{"compound": "NbPb2CGe2", "space_group": "I-4m2", "method": "HSE", "lowest zone-centre optic mode frequency (negative when imaginary) [cm^-1]": -56.57}
{"compound": "Cd₂Zn₂SeS₃", "space_group": "C2, No. 5", "method": "PET-MAD-S 1.6 (machine-learned potential)", "lowest zone-centre optic mode frequency (negative when imaginary) [cm^-1]": 61.60}
{"compound": "Ba4AsSe2I", "space_group": "P2/m", "method": "DFT-LDA", "lowest zone-centre optic mode frequency (negative when imaginary) [cm^-1]": 42.63}
{"compound": "Si3C", "space_group": "Imm2", "system": "-4.5% biaxial strain in the (001) plane, other dimensions held", "method": "CHGNet 0.3.0 (machine-learned potential)", "lowest zone-centre optic mode frequency (negative when imaginary) [cm^-1]": 61.10}
{"compound": "ZrO2", "space_group": "Pca21", "system": "+1% biaxial strain in the (010) plane", "observed": "unstrained ZrO2 (phase not stated): electronic permittivity 4.8 (from refractive index squared), refractive index 2.1 (at 633 nm)", "method": "GGA-PBEsol", "lowest zone-centre optic mode frequency (negative when imaginary) [cm^-1]": 122.2, "average electronic part of the relative permittivity": 5.514, "polarization-averaged long-wavelength refractive index": 2.348}
{"compound": "Al₄As₃Bi", "space_group": "P4̄3m, No. 215", "method": "HSE", "lowest zone-centre optic mode frequency (negative when imaginary) [cm^-1]": 73.77}
{"compound": "Hg₂MgZn₃S₆", "space_group": "Cm, No. 8", "system": "+2.25% shear strain between [001] and [010]", "method": "r²SCAN", "lowest zone-centre optic mode frequency (negative when imaginary) [cm^-1]": 18.91}
{"compound": "ZrTiGe₂Si₂", "space_group": "C2, No. 5", "method": "GGA-PBEsol", "lowest zone-centre optic mode frequency (negative when imaginary) [cm^-1]": 116.2, "electron-phonon mass enhancement parameter λ": 0.330, "electronic mean free path at T = 300 K [nm]": 10.33}
{"compound": "Fr₂MoAgCl₆", "space_group": "Fm3̄m, No. 225", "method": "HSE", "lowest zone-centre optic mode frequency (negative when imaginary) [cm^-1]": 39.06}
{"compound": "SrRu2O6", "space_group": "P-31m", "system": "-1.5% biaxial strain in the (0001) plane", "method": "GGA-PBEsol", "lowest zone-centre optic mode frequency (negative when imaginary) [cm^-1]": 108.0}
{"compound": "AlN", "space_group": "F-43m", "system": "-2% uniaxial strain along [110]", "observed": "unstrained AlN (P63mc): refractive index 2.15 (infrared); unstrained AlN (zinc blende, F-43m): electronic permittivity 4.2", "method": "r²SCAN", "lowest zone-centre optic mode frequency (negative when imaginary) [cm^-1]": 663.8, "average electronic part of the relative permittivity": 4.243, "polarization-averaged long-wavelength refractive index": 2.060}
{"compound": "Mg₄LaZn", "space_group": "P4/mmm, No. 123", "method": "WC", "lowest zone-centre optic mode frequency (negative when imaginary) [cm^-1]": 65.11}
{"compound": "LiY₂Ag", "space_group": "P4/mmm, No. 123", "method": "r²SCAN", "lowest zone-centre optic mode frequency (negative when imaginary) [cm^-1]": 84.81}
{"compound": "Ta₂Co", "space_group": "I4/mcm, No. 140", "system": "-3% biaxial strain in the (001) plane, other dimensions held", "method": "EAM (force field)", "lowest zone-centre optic mode frequency (negative when imaginary) [cm^-1]": 60.96}
{"compound": "Ti₄GaSi", "space_group": "I422, No. 97", "method": "GGA-PBEsol", "lowest zone-centre optic mode frequency (negative when imaginary) [cm^-1]": 110.6, "phonon-limited in-plane resistivity ρ_ab at 300 K [μΩ·cm]": 54.37, "phonon contribution to the c-axis resistivity at 300 K [μΩ·cm]": 24.77, "electron-phonon mass enhancement parameter λ": 0.390, "electronic mean free path at T = 300 K [nm]": 3.473}
{"compound": "MgH₂CdO₂Cl₂", "space_group": "P3m1, No. 156", "method": "GGA-PBEsol", "lowest zone-centre optic mode frequency (negative when imaginary) [cm^-1]": 31.33, "average electronic part of the relative permittivity": 3.353, "polarization-averaged long-wavelength refractive index": 1.831, "birefringence (n_e − n_o)": -0.058}